First-principles data

| formula | symmetry | system | theory | surface ionisation energy [eV] |
|---|---|---|---|---|
| Rb2C6O4Br2·2H2O | #14 | (11-1) surface plane, terminated by Br (out of BrH), with half a plane of Rb2O2, H (out of BrH) and OH beneath, from the bulk band edges | r2SCAN+rVV10 | 5.0 |
| LaCuMgFeO6 | #7 | (010) surface plane, terminated by 2 O, with MgO beneath, from the bulk band edges | HSE06 hybrid DFT | 7.6 |
| Cs2MnSnTe4 | #70 | (001) surface plane, Cs-terminated, with 2 Te beneath, from the bulk band edges | HSE06 hybrid DFT | 4.9 |
| KCaBiCl6 | P21 | (001) surface | r2SCAN meta-GGA | 8.0 |
| C7H7LaN2O8 | #2 | (11-2) surface plane, terminated by H (out of H2O2), with HO (out of H2O), H (out of H2O), H, HO2 (out of H2O2) and H beneath, from the bulk band edges | HSE06 hybrid DFT | 7.6 |
| ordered BeGe0.5Si0.5N2 | #82 | (102) surface plane, Be2GeSiN4-terminated, with Be2GeSiN4 beneath, from the bulk band edges | HSE06 hybrid DFT | 7.3 |
| scheelite-type CaMoO4 | I41/a | (001) surface, 5.7 Å film | rev-vdW-DF2 | 7.5 |
| CaSi2B2O8 | #2 | (1-10) surface plane, terminated by 2 B, with CaO4 beneath, from the bulk band edges | HSE06 hybrid DFT | 7.2 |
| double perovskite Sr2YSbO6 | - | (10-1) surface plane, O-terminated, with O and O beneath, from the bulk band edges | r2SCAN meta-GGA | 6.4 |
| SrLaMgTaO6 | #7 | (010) surface plane, terminated by 2 O, with SrMgTaO beneath, from the bulk band edges | r2SCAN meta-GGA | 6.7 |
| wolframite-type iron orthoniobate | - | (001) surface plane, terminated by 2 O, with FeNb beneath, from the bulk band edges | HSE06 hybrid DFT | 8.0 |
| Sr2Sc2(B2O5)(BO3)2 | #2 | (102) surface plane, O-terminated, with O and 2 O beneath, from the bulk band edges | r2SCAN meta-GGA | 6.1 |